Calculated properties

Crystal	Symmetry	System	Functional	Result
monoclinic InRbS2	C2/c, #15	on the r2SCAN+rVV10 structure	PBE0	calculated E_g^dir 3.96 eV
tetragonal Ni4Ru3Co	P4/mmm, #123	-	PBEsol	lowest zone-center optical phonon frequency (negative if imaginary) 86.21 cm^-1
monoclinic NdB3O6	C2/c, #15	neodymium-site zirconium, in the growth that favours it most	r2SCAN with HSE06 band edges	defect formation energy of the +1 charge state for E_F at the valence band edge -2.38 eV; defect formation energy of the 0 charge state for E_F at the valence band edge 2.33 eV; defect formation energy of the -1 charge state for E_F at the valence band edge 8.08 eV; defect formation energy of the -2 charge state for E_F at the valence band edge 13.97 eV; defect formation energy of the -3 charge state for E_F at the valence band edge 20.93 eV
monoclinic C22H28F2O9	C2, #5	-	r2SCAN with spin–orbit coupling	VB spin splitting 0.00 meV; magnitude of the conduction-band spin splitting 0.00 meV